Computed values

- tetragonal HfCr₅Ga₂ in P-4m2: PBEsol electronic DOS in a window of about ±0.2 eV centered on the Fermi energy 0.848 states/eV per atom, G_Hill 91.95 GPa, Young's modulus E in the Hill approximation 237.5 GPa, elastic constant C11 351.4 GPa, elastic constant C12 88.02 GPa, elastic constant C13 121.8 GPa
- orthorhombic potassium ruthenate(VI) in Pnma: r²SCAN E_f -1.48 eV/atom
- rhombohedral YMoF₆ in R-3: HSE06 calculated band gap 4.39 eV
- monoclinic Ga₂VMoO₆ in C2/c: r²SCAN+U electron effective mass along b 13 m_e, effective electron mass at 28° to the ab-plane normal 27 m_e, effective electron mass at 7° to the [10−1] direction 34 m_e
- Hf2V3Rh in R-3m: PBEsol volume per atom 15.7 Å³ per atom
- triclinic C₁₂H₁₂F₆N₄Si in P-1: r²SCAN+rVV10 hole effective mass at 10° from the b axis 3.3 m_e, hole effective mass mh* at 13° from the (100) normal 16 m_e, hole mass 9° off the ab-plane normal 36 m_e
- tetragonal Zr₅MoZn₄ in P4/mmm: r²SCAN spectral reflectance R(λ) at 450 nm 52 %, spectral reflectance R(λ) at 550 nm 51 %, spectral reflectance R(λ) at 633 nm 51 %, spectral reflectance R(λ) at 650 nm 51 %
- CaY3Au2 in Pmc21: r²SCAN electronic density of states at the Fermi level N(EF) 0.85 per eV per atom
- cubic ScFeZn₄ in F-43m: r²SCAN zinc electric field gradient (Vzz) -0.49 ×10²¹ V/m², Zn quadrupolar asymmetry parameter ηQ 0.60, Zn quadrupolar coupling magnitude 1.46 MHz, Zn NQR frequency ν_NQR (highest line) 0.412 MHz
- Co3PtTe8 in C2/m: r²SCAN+rVV10 5p orbital population per Te atom (occupied states) 4.1, mean energy of the filled tellurium 5p states measured from the Fermi level -3.40 eV
- Fm-3m Ir(111) on Fm-3m CaO(100): r²SCAN+rVV10 (remark: this method failed a lab check: work of separation) work of separation 1.10 J/m^2
- orthorhombic CoMoTeO₆ in P2₁2₁2: r²SCAN+U+rVV10 Co-projected spin moment magnitude from a calculation with spin-orbit coupling 2.61 μB
- trigonal Ag₂Zn₃SiO₆ in P31m: HSE06 volume per atom 12.8 Å³ per atom
- monoclinic Na₃Ag₃CuF₈ in C2/m: HSE06 calculated Eg^dir 3.51 eV
- orthorhombic CoFeO(PO₄) in Pnma, (100) facet, terminated by O over Fe, from the bulk band edges: HSE06 surface ionisation energy 8.78 eV
- triclinic Co₂NbMoS₆ in P1: r²SCAN+rVV10 (remark: the magnetic order is undecided) net magnetization 0.00 Bohr magnetons per atom
- tetragonal hafnium germanate in I4₁/a: r²SCAN VBM shift per unit temperature at 300 K excluding lattice expansion 0.41 meV/K, zero-point shift ΔE_VBM without lattice expansion 306 meV, VB edge energy shift ΔEv at 300 K excluding lattice expansion 372 meV
- orthorhombic WPdPt in Imm2: r²SCAN interband contribution to ε2 at 3 eV 27, interband contribution to ε2 at 5 eV 9.5
- orthorhombic Rb₃Mn₂Cl₄F₃ in Imm2: HSE06 calculated Eg^dir 5.62 eV
- rhombohedral MgGe(BO₃)₂ in R-3: r²SCAN specific heat cv at 298 K 0.684 J g⁻¹ K⁻¹
- monoclinic YZrO₃ in C2, interstitial hydrogen atom: the study of a defect in DD-RSH-CAM (with r²SCAN's lattice and size correction) DD-RSH-CAM donor transition level below the conduction band minimum 0.50 eV, defect acceptor level above the VBM (DD-RSH-CAM) 1.02 eV, DD-RSH-CAM energy separation between the deepest defect level and the nearer of the VBM and CBM 0.50 eV, E_f(H_i⁺) at the VBM (DD-RSH-CAM, relative to H₂ gas) -1.22 eV
- Mn3As2 in C2/m, (101) surface, ending in half a plane of Mn over half a plane of Mn, As, As, 2 Mn, half a plane of Mn, half a plane of Mn and As: r²SCAN E_surf 1.05 J/m^2
- cubic Mg₄SSe₃ in Pm-3m, +1.6% axial strain in the [110] direction: r²SCAN calculated band gap 2.44 eV
- orthorhombic CrPd₆In in Pmmm, aluminum on the indium site, 1 of 4 replaced: PBEsol+DMFT maximum long-time d-shell magnetic moment in the paramagnetic phase 4.112 μB, max. instantaneous d moment 4.238 μB
- monoclinic Y₂VO₅ in C2/c: Boltzmann equation in the hybrid HSE06 relative weight of the Wigner coherence term in κ_lat at 300 K (BTE with the HSE06 hybrid functional) 23.00 %, mean relative phonon linewidth at 300 K (HSE06) 3.0 %
- orthorhombic Ba₂PN₃ in Cmce: r²SCAN E_f -1.07 eV/atom
- tetragonal AgZn₂AlSe₄ in I-42m: ensemble Monte Carlo (on r²SCAN's valleys corrected by HSE06) electron ⟨v⟩ over the first 50 nm travelled at F = 100 kV/cm 3.17 10⁷ cm/s, v_drift (electrons, F = 100 kV/cm) 1.11 10⁷ cm/s
- monoclinic La₈RhPd₂ in C2/m: r²SCAN product of resistivity and electron mean free path along the least favourable axis 39.3 ×10⁻¹⁶ Ω m², spin polarization P of the electric current 13 %
- tetragonal La₂MgPd₄Zn₃ in P-4m2: r²SCAN (remark: metallic, and in good metals electrons carry most of the heat) bulk modulus divided by modulus of rigidity 4.42, P-wave velocity VP 3.91 km/s, transverse sound velocity 1.63 km/s, average acoustic velocity 1.84 km/s, characteristic Debye temperature Θ 203 K, minimum phonon thermal conductivity 0.55 W/m·K
- triclinic C₉H₉NO₂ in P-1, biaxially strained by +1.2% in the (001) plane: DD-RSH-CAM calculated lowest direct bandgap 5.769 eV
- KHS in P21/m: r²SCAN (remark: without LO-TO splitting) ω_max(Γ) 2652 cm⁻¹
- orthorhombic SrSnSeS in Pmm2: r²SCAN with spin–orbit coupling (remark: The undoped crystal's own electrons and holes change the coefficient by 10 μV/K or more up to 10¹⁸ per cm³ at 600 K and up to 10¹⁹ at 900 K, and the second set's often at heavier doping and lower temperature too. Those values hang on the gap, and on giving electrons and holes the same relaxation time. r2SCAN usually makes a gap too narrow. HSE06 gives these bands a gap of 0.47 eV) thermoelectric power of the undoped crystal at 300 K with density-of-states scattering 210 uV/K, thermoelectric power of the undoped crystal at 600 K with density-of-states scattering 66 uV/K, thermoelectric power of the undoped crystal at 900 K with density-of-states scattering 28 uV/K